Computed values

crystal; space group; functional; result
tetragonal KLuZrO4; P-421m; r²SCAN; "unit-cell volume (Z = 4) 416.9 Å³; volume per atom 14.89 Å³"
C5H5ClIAs; P21/m; PBEsol+D3(BJ); "unit-cell volume 386.6 Å³; number of formula units Z 2"
orthorhombic Ru4C; Cmmm; r²SCAN; "unit-cell volume (Z = 2) 121.8 Å³; volume per atom 12.18 Å³"
orthorhombic Cd5S2Se3; Imm2; r²SCAN; "unit-cell volume 548.1 Å³; number of atoms in the cell 20"
hexagonal AgCuGa2O4; P-6m2; MACE-MPA-0 (machine-learned potential); "unit-cell volume 96.09 Å³; number of atoms in the cell 8"
orthorhombic EuZnGeS4; Fddd; RPBE; unit-cell volume (224 atoms) 5510 Å³
Sc2ZrNiCu2Al3; Amm2; GGA-PBEsol; "unit-cell volume 287.2 Å³; number of formula units Z 2"
trigonal VMoP2; P-3m1; GGA-PBEsol; unit-cell volume (4 atoms) 53.89 Å³
monoclinic BaSiSe3; C2/m; HSE; "unit-cell volume (20 atoms) 588.7 Å³; volume per atom 29.43 Å³"
tetragonal Li3BaHoO4; P-42m; r²SCAN; "unit-cell volume 136.0 Å³; number of formula units Z 1; volume per atom 15.11 Å³"
luberoite (Pt5Se4); -; r²SCAN; "unit-cell volume 338.3 Å³; number of atoms in the cell 18; volume per atom 18.80 Å³"
CuAl2-type Ta2Ni; -; EAM (force field); "unit-cell volume 185.2 Å³; number of formula units Z 4"